When Al₃Ge₅Si₂As₂ [P4̄m2] is calculated with PBEsol, quasi-harmonic to first order, at constant pressure, with the electrons' part, if any, the isobaric heat capacity Cp at 300 K (PBEsol) is 269 J/(mol K). We ran PBEsol, quasi-harmonic to first order, at constant pressure, with the electrons' part, if any on Zr₃B₄C [R3̄m] and found that its isobaric heat capacity Cp at 300 K (PBEsol) is 136.0 J/(mol K). We ran PBEsol, quasi-harmonic to first order, at constant pressure, with the electrons' part, if any on brannerite cadmium metavanadate (CdV2O6) and found that its isobaric heat capacity Cp at 300 K (PBEsol) is 171.0 J/(mol K). Experimentally, CuSe (α, P63/mmc) has a heat capacity of 50.3 J/(mol K) (298.15 K, adiabatic shield calorimetry). We ran PBEsol, quasi-harmonic to first order, at constant pressure, with the electrons' part, if any on copper(II) selenide (CuSe) [F4̄3m] and found that its isobaric heat capacity Cp at 300 K (PBEsol) is 48.6 J/(mol K). We ran PBEsol, quasi-harmonic to first order, at constant pressure, with the electrons' part, if any on Zr₅Sb₃As [P6₃/mcm] and found that its isobaric heat capacity Cp at 300 K (PBEsol) is 221.4 J/(mol K). When LiLa₃Bi₅ [P6₃/mcm] is calculated with PBEsol, quasi-harmonic to first order, at constant pressure, with the electrons' part, if any, the isobaric heat capacity Cp at 300 K (PBEsol) is 232.2 J/(mol K). We ran PBEsol, quasi-harmonic to first order, at constant pressure, with the electrons' part, if any on Tm₂GaGe₂ [P4/mbm] and found that its isobaric heat capacity Cp at 300 K (PBEsol) is 125.0 J/(mol K). We ran PBEsol, quasi-harmonic to first order, at constant pressure, with the electrons' part, if any on CaLaTc₄Si₄ [P4/mmm] and found that its isobaric heat capacity Cp at 300 K (PBEsol) is 230 J/(mol K). When Zr₃O [P3̄1m] is calculated with PBEsol, quasi-harmonic to first order, at constant pressure, the isobaric heat capacity Cp at 300 K (PBEsol) is 93.2 J/(mol K). We ran PBEsol, quasi-harmonic to first order, at constant pressure, with the electrons' part, if any on Th₃RuPt₂Al₃ [P6̄2m] and found that its isobaric heat capacity Cp at 300 K (PBEsol) is 220.5 J/(mol K). We ran PBEsol, quasi-harmonic to first order, at constant pressure on strontium chromate (SrCrO4) [P6₂22] and found that its isobaric heat capacity Cp at 300 K (PBEsol) is 112.8 J/(mol K). We ran PBEsol, quasi-harmonic to first order, at constant pressure, with the electrons' part, if any on Mo₄Ni₃Al₅B₄ [Pmmm] and found that its isobaric heat capacity Cp at 300 K (PBEsol) is 331 J/(mol K).